First-principles data

When monoclinic Ag2 Ba1 S2 Se2 Sn1 [C2] is calculated with HSE06+SOC, the undoped Seebeck coefficient (600 K) is -172 μV/K and the undoped Seebeck coefficient (900 K) is -89 μV/K.

We ran HSE06+SOC on tetragonal ordered CdTe₀.₅S₀.₅ [I4̄2d] and found that its undoped Seebeck coefficient (a, 900 K) is -674 μV/K and its undoped Seebeck coefficient (c, 900 K) is -603 μV/K.

We ran r2SCAN+SOC on rhombohedral Ge2 Nb2 Ru3 [R3m] (remark: The undoped crystal's own electrons and holes change the coefficient by 10 μV/K or more up to 10¹⁸ per cm³ at 300 K, up to 10¹⁹ at 600 K and up to 10²⁰ at 900 K, and the second set's often at heavier doping and lower temperature too. Those values, of which some even have their sign reversed, hang on the gap, and on giving electrons and holes the same relaxation time. HSE06 gives these bands a gap of 0.69 eV) and found that its undoped Seebeck coefficient (300 K) is -184 μV/K, its undoped Seebeck coefficient (600 K) is -106 μV/K and its undoped Seebeck coefficient (900 K) is -74 μV/K.

We ran r2SCAN+SOC on orthorhombic C1 N2 O1 Sn2 [Pccn] and found that its undoped Seebeck coefficient (900 K) is -103 μV/K.

When cubic Ir2 Se4 Zn1 [Fd3̄m] is calculated with HSE06+SOC, the undoped Seebeck coefficient (900 K) is -663 μV/K.

When tetragonal S2 Sr1 [I4/mcm] is calculated with r2SCAN+SOC, the undoped Seebeck coefficient (c, 900 K) is -211 μV/K.

We ran r2SCAN+SOC on orthorhombic Cu1 La2 S5 Sb1 [Ima2] and found that its undoped Seebeck coefficient (900 K) is -478 μV/K.

We ran r2SCAN+SOC on hexagonal Ca1 Ge2 [P6₃mc] (remark: The undoped crystal's own electrons and holes change the coefficient by 10 μV/K or more up to 10²⁰ per cm³ at 300 K, up to 10²⁰ at 600 K and up to 10²⁰ at 900 K, and the second set's often at heavier doping and lower temperature too. Those values, of which some even have their sign reversed, hang on the overlap, and on giving electrons and holes the same relaxation time. r2SCAN can close a real gap. HSE06 gives these bands no gap) and found that its undoped Seebeck coefficient (300 K) is -42 μV/K, its undoped Seebeck coefficient (600 K) is -67 μV/K and its undoped Seebeck coefficient (900 K) is -78 μV/K.

When monoclinic As1 Au2 P2 [C2/m] is calculated with r2SCAN+SOC (remark: The undoped crystal's own electrons and holes change the coefficient by 10 μV/K or more up to 10²⁰ per cm³ at 300 K, up to 10²⁰ at 600 K and up to 10²⁰ at 900 K, and the second set's often at heavier doping and lower temperature too. Those values, of which some even have their sign reversed, hang on the overlap, and on giving electrons and holes the same relaxation time. r2SCAN can close a real gap. HSE06 gives these bands no gap), the undoped Seebeck coefficient (third, 300 K) is 9 μV/K, the undoped Seebeck coefficient (third, 600 K) is -17 μV/K and the undoped Seebeck coefficient (third, 900 K) is -61 μV/K.

We ran r2SCAN+SOC on HfS2 [R-3m] (remark: The undoped crystal's own electrons and holes change the coefficient by 10 μV/K or more up to 10¹⁸ per cm³ at 900 K, and the second set's often at heavier doping and lower temperature too. Those values hang on the gap, and on giving electrons and holes the same relaxation time. r2SCAN usually makes a gap too narrow. HSE06 gives these bands a gap of 1.75 eV) and found that its undoped Seebeck coefficient (a, 600 K) is -653 μV/K, its undoped Seebeck coefficient (a, 900 K) is -399 μV/K, its undoped Seebeck coefficient (c, 600 K) is 339 μV/K and its undoped Seebeck coefficient (c, 900 K) is 208 μV/K.

We ran r2SCAN+SOC on stannite CuZn₂InS₄ (remark: The undoped crystal's own electrons and holes change the coefficient by 10 μV/K or more up to 10¹⁸ per cm³ at 900 K, and the second set's often at heavier doping and lower temperature too. Those values hang on the gap, and on giving electrons and holes the same relaxation time. r2SCAN usually makes a gap too narrow. HSE06 gives these bands a gap of 2.04 eV) and found that its undoped Seebeck coefficient (a, 900 K) is -495 μV/K and its undoped Seebeck coefficient (c, 900 K) is -498 μV/K.

When orthorhombic S3 Y2 [Pnma] is calculated with HSE06+SOC, the undoped Seebeck coefficient (a, 900 K) is -290 μV/K, the undoped Seebeck coefficient (b, 900 K) is -601 μV/K and the undoped Seebeck coefficient (c, 900 K) is -266 μV/K.

When CaAl2Te4 [P4/nbm] is calculated with HSE06+SOC, the undoped Seebeck coefficient (a, 900 K) is -452 μV/K and the undoped Seebeck coefficient (c, 900 K) is -485 μV/K.

We ran r2SCAN+SOC on triclinic S4 Sb1 Tl3 [P1̄] and found that its undoped Seebeck coefficient (best conducting, 900 K) is -343 μV/K, its undoped Seebeck coefficient (second, 900 K) is -620 μV/K and its undoped Seebeck coefficient (third, 900 K) is -87 μV/K.

We ran r2SCAN+SOC on orthorhombic ordered HgTe₀.₂₅S₀.₇₅ [Pmn2₁] (remark: The undoped crystal's own electrons and holes change the coefficient by 10 μV/K or more up to 10¹⁹ per cm³ at 300 K, up to 10²⁰ at 600 K and up to 10²⁰ at 900 K, and the second set's often at heavier doping and lower temperature too. Those values, of which some even have their sign reversed, hang on the gap, and on giving electrons and holes the same relaxation time. r2SCAN usually makes a gap too narrow) and found that its undoped Seebeck coefficient (c, 300 K) is -92 μV/K, its undoped Seebeck coefficient (c, 600 K) is -83 μV/K and its undoped Seebeck coefficient (c, 900 K) is -79 μV/K.

When W2Se3S [P-6m2] is calculated with r2SCAN+SOC (remark: The undoped crystal's own electrons and holes change the coefficient by 10 μV/K or more up to 10¹⁸ per cm³ at 600 K and up to 10¹⁹ at 900 K, and the second set's often at heavier doping and lower temperature too. Those values, of which some even have their sign reversed, hang on the gap, and on giving electrons and holes the same relaxation time. r2SCAN usually makes a gap too narrow. HSE06 gives these bands a gap of 0.77 eV), the undoped Seebeck coefficient (300 K) is -228 μV/K, the undoped Seebeck coefficient (600 K) is -108 μV/K and the undoped Seebeck coefficient (900 K) is -68 μV/K.

When monoclinic Nb1 O2 [C2/m] is calculated with r2SCAN+SOC (remark: The undoped crystal's own electrons and holes change the coefficient by 10 μV/K or more up to 10²¹ per cm³ at 300 K, up to 10²¹ at 600 K and up to 10²¹ at 900 K, and the second set's often at heavier doping and lower temperature too. Those values, of which some even have their sign reversed, hang on the overlap, and on giving electrons and holes the same relaxation time. r2SCAN can close a real gap. HSE06 gives these bands a gap of 0.33 eV), the undoped Seebeck coefficient (best conducting, 300 K) is -39 μV/K, the undoped Seebeck coefficient (best conducting, 600 K) is -62 μV/K, the undoped Seebeck coefficient (best conducting, 900 K) is -74 μV/K, the undoped Seebeck coefficient (second, 300 K) is 40 μV/K, the undoped Seebeck coefficient (second, 600 K) is 14 μV/K and the undoped Seebeck coefficient (second, 900 K) is -3 μV/K.

We ran r2SCAN+SOC on trigonal Mg2 P2 Zn1 [P3m1] and found that its undoped Seebeck coefficient (900 K) is -402 μV/K.

We ran r2SCAN+SOC on orthorhombic Ba1 Bi2 O5 [Cmcm] (remark: The undoped crystal's own electrons and holes change the coefficient by 10 μV/K or more up to 10²⁰ per cm³ at 300 K, up to 10²¹ at 600 K and up to 10²¹ at 900 K, and the second set's often at heavier doping and lower temperature too. Those values, of which some even have their sign reversed, hang on the overlap, and on giving electrons and holes the same relaxation time. r2SCAN can close a real gap. HSE06 gives these bands no gap) and found that its undoped Seebeck coefficient (300 K) is -10 μV/K, its undoped Seebeck coefficient (600 K) is -13 μV/K and its undoped Seebeck coefficient (900 K) is -7 μV/K.

We ran r2SCAN+SOC on trigonal Bi1 O6 Rh1 Te1 [P3̄1c] (remark: The undoped crystal's own electrons and holes change the coefficient by 10 μV/K or more up to 10¹⁸ per cm³ at 900 K, and the second set's often at heavier doping and lower temperature too. Those values hang on the gap, and on giving electrons and holes the same relaxation time. r2SCAN usually makes a gap too narrow. HSE06 gives these bands a gap of 2.36 eV) and found that its undoped Seebeck coefficient (600 K) is -552 μV/K and its undoped Seebeck coefficient (900 K) is -425 μV/K.

When monoclinic Ag1 Ba1 Bi1 Te3 [P2₁/m] is calculated with r2SCAN+SOC (remark: The undoped crystal's own electrons and holes change the coefficient by 10 μV/K or more up to 10¹⁸ per cm³ at 300 K, up to 10¹⁹ at 600 K and up to 10²⁰ at 900 K, and the second set's often at heavier doping and lower temperature too. Those values, of which some even have their sign reversed, hang on the gap, and on giving electrons and holes the same relaxation time. r2SCAN usually makes a gap too narrow. HSE06 gives these bands a gap of 0.54 eV), the undoped Seebeck coefficient (best conducting, 300 K) is -251 μV/K, the undoped Seebeck coefficient (best conducting, 600 K) is -134 μV/K, the undoped Seebeck coefficient (best conducting, 900 K) is -96 μV/K, the undoped Seebeck coefficient (second, 300 K) is -466 μV/K, the undoped Seebeck coefficient (second, 600 K) is -292 μV/K and the undoped Seebeck coefficient (second, 900 K) is -223 μV/K.

We ran r2SCAN+SOC on triclinic Cu1 P10 [P1̄] (remark: The undoped crystal's own electrons and holes change the coefficient by 10 μV/K or more up to 10¹⁸ per cm³ at 900 K, and the second set's often at heavier doping and lower temperature too. Those values hang on the gap, and on giving electrons and holes the same relaxation time. r2SCAN usually makes a gap too narrow. HSE06 gives these bands a gap of 1.67 eV) and found that its undoped Seebeck coefficient (best conducting, 600 K) is -206 μV/K, its undoped Seebeck coefficient (best conducting, 900 K) is -123 μV/K, its undoped Seebeck coefficient (second, 600 K) is -359 μV/K, its undoped Seebeck coefficient (second, 900 K) is -153 μV/K, its undoped Seebeck coefficient (third, 600 K) is -950 μV/K and its undoped Seebeck coefficient (third, 900 K) is -670 μV/K.

We ran HSE06+SOC on monoclinic Se3 Y2 [C2/m] and found that its undoped Seebeck coefficient (best conducting, 900 K) is -434 μV/K, its undoped Seebeck coefficient (second, 900 K) is -386 μV/K and its undoped Seebeck coefficient (third, 900 K) is -246 μV/K.

We ran HSE06+SOC on Mg4GeSi [P4/mmm] and found that its undoped Seebeck coefficient (300 K) is -113 μV/K, its undoped Seebeck coefficient (600 K) is -16 μV/K and its undoped Seebeck coefficient (900 K) is -1 μV/K.

We ran HSE06+SOC on orthorhombic Al2 Ba1 Si2 [Pnma] and found that its undoped Seebeck coefficient (300 K) is 8 μV/K, its undoped Seebeck coefficient (600 K) is -4 μV/K and its undoped Seebeck coefficient (900 K) is -10 μV/K.

We ran HSE06+SOC on trigonal Bi4 Ge1 Te7 [P3̄m1] and found that its undoped Seebeck coefficient (300 K) is -22 μV/K.

We ran r2SCAN+SOC on wurtz-stannite AgCd₂GaS₄ and found that its undoped Seebeck coefficient (900 K) is -748 μV/K.

We ran HSE06+SOC on tetragonal Ag1 B1 Hg2 Se4 [I4̄] and found that its undoped Seebeck coefficient (300 K) is -718 μV/K, its undoped Seebeck coefficient (600 K) is -406 μV/K and its undoped Seebeck coefficient (900 K) is -269 μV/K.

We ran HSE06+SOC on monoclinic Ag1 Se4 Sn2 Y1 [P2/m] and found that its undoped Seebeck coefficient (600 K) is 16 μV/K and its undoped Seebeck coefficient (900 K) is 54 μV/K.

When tetragonal Ag4 Se4 Zr1 [I4̄2m] is calculated with r2SCAN+SOC, the undoped Seebeck coefficient (900 K) is -506 μV/K.

When tetragonal Cu2 La2 O2 Se1 Te1 [P4mm] is calculated with r2SCAN+SOC, the undoped Seebeck coefficient (900 K) is -138 μV/K.

We ran HSE06+SOC on orthorhombic As1 Pd1 Y1 [Pnma] and found that its undoped Seebeck coefficient (a, 300 K) is -10 μV/K, its undoped Seebeck coefficient (a, 600 K) is -48 μV/K, its undoped Seebeck coefficient (a, 900 K) is -57 μV/K, its undoped Seebeck coefficient (b, 300 K) is 19 μV/K, its undoped Seebeck coefficient (b, 600 K) is 16 μV/K and its undoped Seebeck coefficient (b, 900 K) is 12 μV/K.